Computed values

[DFT (LDA)] ordered Cd0.625Hg0.375S0.875Se0.125 (R3m, No. 160), under uniaxial strain of +4.5% in the [0001] direction: energy relative to the unstrained cell = 10.12 meV/atom, uniaxial stress, positive in tension = 3.070 GPa
[MACE-MPA-0 (machine-learned potential)] CuZn2As2O8 (P-1), +1.5% biaxial strain in the (010) plane: energy relative to the unstrained cell = 1.854 meV/atom, mean in-plane stress, positive in tension = 1.522 GPa
[rigid-ion Morse (force field)] delafossite AlCuO2 (R-3m, No. 166), (0001) in-plane biaxial strain of -3%: energy relative to the unstrained cell = 23.25 meV/atom, mean in-plane stress, positive in tension = -13.45 GPa
[PET-MAD-S 1.6 (machine-learned potential)] antifluorite Rb2Se (Fm-3m, No. 225), under biaxial strain of +2.4% in the (001) plane, other dimensions fixed: energy relative to the unstrained cell = 5.098 meV/atom, mean in-plane stress, positive in tension = 0.757 GPa
[DFT (r2SCAN)] ordered Hg0.25Cd0.75S0.5Se0.5 (P3m1, No. 156), (0001) in-plane biaxial strain of +1%: energy relative to the unstrained cell = 1.268 meV/atom, mean in-plane stress, positive in tension = 0.864 GPa
[MACE-MPA-0 (machine-learned potential)] tetragonal YC2, +2.25% shear, axes [001] and [100]: energy relative to the unstrained cell = 0.170 meV/atom, shear stress = 0.175 GPa
[DFT (LDA)] BN (Fmm2, No. 42), (010) in-plane biaxial strain of +3%: energy relative to the unstrained cell = 50.73 meV/atom, mean in-plane stress, positive in tension = 29.54 GPa
[MACE-MPA-0+D3(BJ) (machine-learned potential)] 1T-HfS2, (0001) in-plane biaxial strain of -0.5%: energy relative to the unstrained cell = 0.618 meV/atom, mean in-plane stress, positive in tension = -0.932 GPa
[DFT (PBEsol)] ZnNaAs (P4/nmm, No. 129), (001) in-plane biaxial strain of -2.25%: energy relative to the unstrained cell = 7.515 meV/atom, mean in-plane stress, positive in tension = -2.606 GPa
[DFT (r2SCAN)] zinc-blende BP (F-43m), +1.5% uniaxial strain along [111], other dimensions held: energy relative to the unstrained cell = 3.352 meV/atom, uniaxial stress, positive in tension = 6.245 GPa
[RPBE] antifluorite Na2Se (Fm-3m, No. 225), under biaxial strain of +1% in the (111) plane, other dimensions fixed: energy relative to the unstrained cell = 1.016 meV/atom, mean in-plane stress, positive in tension = 0.561 GPa
[PET-OMat-S (machine-learned potential)] ordered In0.5Ga0.5N (R3m, No. 160), under uniaxial strain of +2.4% in the [0001] direction: energy relative to the unstrained cell = 6.488 meV/atom, uniaxial stress, positive in tension = 6.260 GPa
[RPBE] ordered Sn0.25Si0.75 (P3m1, No. 156), (0001) in-plane biaxial strain of -0.8%: energy relative to the unstrained cell = 1.560 meV/atom, mean in-plane stress, positive in tension = -1.280 GPa
[GFN1-xTB (tight binding)] zinc-blende BeTe, (001) in-plane biaxial strain of -0.8%: energy relative to the unstrained cell = 1.309 meV/atom, mean in-plane stress, positive in tension = -1.245 GPa
[DFT (PBE)] AlAgS2 (P3m1, No. 156), under uniaxial strain of +1.5% in the [0001] direction: energy relative to the unstrained cell = 1.823 meV/atom, uniaxial stress, positive in tension = 2.135 GPa
[PET-MAD-S 1.6+D3(BJ) (machine-learned potential)] AlBN2 (P-4m2, No. 115), +3% shear, axes [001] and [100]: energy relative to the unstrained cell = 5.142 meV/atom, shear stress = 6.871 GPa
[LAK] GaBAs2 (R3m, No. 160), under biaxial strain of -2.25% in the (0001) plane, other dimensions fixed: energy relative to the unstrained cell = 13.71 meV/atom, mean in-plane stress, positive in tension = -5.443 GPa
[LAK] galena (PbS), (001) in-plane biaxial strain of +3%: energy relative to the unstrained cell = 18.31 meV/atom, mean in-plane stress, positive in tension = 3.197 GPa
[PW91] Mg2Si (Fm-3m, No. 225), under uniaxial strain of -3% in the [001] direction: energy relative to the unstrained cell = 6.836 meV/atom, uniaxial stress, positive in tension = -3.409 GPa
[DFT (PBE)] rhombohedral NbKO3, uniaxially strained by +1% along [0001], zero transverse strain: energy relative to the unstrained cell = 0.517 meV/atom, uniaxial stress, positive in tension = 1.874 GPa
[DFT (LDA)] C (R-3m, No. 166), (0001) in-plane biaxial strain of -1%: energy relative to the unstrained cell = 7.152 meV/atom, mean in-plane stress, positive in tension = -13.25 GPa
[EAM (force field)] hexagonal close-packed Ag, (0001) in-plane biaxial strain of +0.5%: energy relative to the unstrained cell = 0.511 meV/atom, mean in-plane stress, positive in tension = 0.943 GPa
[rigid-ion Morse (force field)] antifluorite Li2O, under biaxial strain of +2% in the (001) plane, other dimensions fixed: energy relative to the unstrained cell = 5.349 meV/atom, mean in-plane stress, positive in tension = 4.949 GPa
[PET-OMAD-S (machine-learned potential)] griceite (LiF), under uniaxial strain of +1.5% in the [001] direction: energy relative to the unstrained cell = 0.581 meV/atom, uniaxial stress, positive in tension = 1.523 GPa
[RPBE] zinc-blende ZnO, (111) in-plane biaxial strain of +1.5%: energy relative to the unstrained cell = 3.751 meV/atom, mean in-plane stress, positive in tension = 3.233 GPa
[DFT (PBEsol)] MoSiC2 (P63mc, No. 186), (0001) in-plane biaxial strain of +2%: energy relative to the unstrained cell = 12.81 meV/atom, mean in-plane stress, positive in tension = 8.724 GPa
[EAM (force field)] tetrataenite (FeNi), uniaxially strained by +1.5% along [001], zero transverse strain: energy relative to the unstrained cell = 2.931 meV/atom, uniaxial stress, positive in tension = 5.851 GPa
[PET-OMAD-S (machine-learned potential)] B1 HfN, under biaxial strain of -3.6% in the (110) plane, other dimensions fixed: energy relative to the unstrained cell = 60.71 meV/atom, mean in-plane stress, positive in tension = -26.59 GPa
[DFT (PBE)] hexagonal La2O3 (P-3m1), -2% uniaxial strain along [0001]: energy relative to the unstrained cell = 2.027 meV/atom, uniaxial stress, positive in tension = -1.791 GPa
[PET-MAD-S 1.6 (machine-learned potential)] MgZnO2 (R-3m), +4.5% biaxial strain in the (0001) plane: energy relative to the unstrained cell = 40.86 meV/atom, mean in-plane stress, positive in tension = 14.38 GPa
[GFN1-xTB (tight binding)] ordered Ga0.5Al0.5As (P3m1, No. 156), (0001) in-plane biaxial strain of +2.4%: energy relative to the unstrained cell = 10.21 meV/atom, mean in-plane stress, positive in tension = 2.755 GPa
[DFT (LDA)] AuLaGe (P63mc, No. 186), (0001) in-plane biaxial strain of +1.5%: energy relative to the unstrained cell = 4.699 meV/atom, mean in-plane stress, positive in tension = 2.341 GPa